Computed values

When Ce2Ru2Zn (Immm) (on the lattice of La2Ru2Zn) is calculated with PBEsol, the lowest zone-centre optic mode frequency (negative when imaginary) is -49.77 cm^-1. When Bi2TeSeI2 (Pm, monoclinic) is calculated with r2SCAN shifted to the HSE06 gap + SOC, the refractive index extrapolated to infinite wavelength is 3.44, the ε$_{inf}$ is 11.9, the n at 589 nm is 3.79, the Δn(λ → ∞) is 0.434, the birefringence Δn at 589 nm is 0.157 and the direct-transition absorption onset at α = 1 × 10⁴ cm⁻¹ is 1.08 eV. We ran r2SCAN on Co$_{2}$NiRh (Pmma, No. 51) and found that its ε$_{2}$^inter(0.5 eV) is 88, its ε$_{2}$^inter(0.75 eV) is 58, its ε$_{2}$^inter(1 eV) is 47, its ε$_{2}$^inter(1.25 eV) is 39, its ε$_{2}$^inter(1.5 eV) is 33 and its ε$_{2}$^inter(2 eV) is 25. When SmAlO$_{3}$ perovskite is calculated with r2SCAN+rVV10, the maximum acousto-optical figure of merit n⁶p²/(ρv³) for longitudinal sound waves is 0.44 10⁻¹⁵ s³/kg, the maximum Brillouin figure of merit n⁷p²/(ρv) is 40.4 10⁻⁹ m² s/kg, the pressure coefficient of the mean refractive index is 0.99 10⁻³ per GPa and the largest stress-optical coefficient is 2.55 per TPa. We ran PBEsol on B2 FeSi (under uniaxial strain of -0.5% in the [001] direction) and found that its mean atomic volume is 10.2 Å³/atom. We ran r2SCAN+U+rVV10 shifted to the HSE06 gap on Fe(SO$_{4}$)$_{2}$ (C2/m, No. 12) and found that its computed energy difference ΔE (absorption onset minus band gap) is 0.19 eV, its direct-transition absorption onset at α = 10 × 10⁴ cm⁻¹ is 2.20 eV, its α at 589 nm (direct transitions only) is 4.8 per μm and its ideal solar cell efficiency for a 0.5 μm thick absorber with direct absorption only is 23.0 %. We ran r2SCAN on a (01$\bar{1}$2)-oriented surface of MgCN$_{2}$ (R$\bar{3}$m, No. 166) (terminated by N over MgC) and found that its isotropic part of the surface stress tensor (positive for tension) is 0.0 N/m. When CaLaPtCu (Amm2) is calculated with r2SCAN, the mean net atomic charge of Ca from Bader analysis is 1.34 e, the mean net atomic charge of La from Bader analysis is 1.39 e, the mean net atomic charge of Pt from Bader analysis is -1.76 e and the mean net atomic charge of Cu from Bader analysis is -0.97 e. When C10H22MgN4O16P4 (P-1) is calculated with r2SCAN+rVV10, the electron effective mass is 18.00 m0. When LiAg$_{2}$SbS$_{4}$ (I$\bar{4}$, No. 82) is calculated with PBEsol, the E$_{form}$ is -0.36 eV per atom. When stannite Cu2HgSnSe4 (I-42m) is calculated with r2SCAN, the orientation-averaged linear CTE (1000 K) is 10.4 ppm/K and the orientation-averaged linear CTE (1300 K) is 10.5 ppm/K. We ran r2SCAN+rVV10 on C$_{20}$H$_{32}$CdN$_{4}$O$_{6}$S$_{2}$ (P$\bar{1}$, No. 2) and found that its EFG tensor eigenvalue V$_{zz}$ for Cd is 14.6 ×10²¹ V/m², its η$_{Q}$(Cd) is 0.64, its EFG tensor eigenvalue V$_{zz}$ for S is 0.92 ×10²¹ V/m², its η$_{Q}$(S) is 0.51, its S quadrupolar coupling constant C$_{Q}$ (absolute value) is 1.55 MHz and its S NQR frequency ν$_{NQR}$ (highest line) is 0.809 MHz.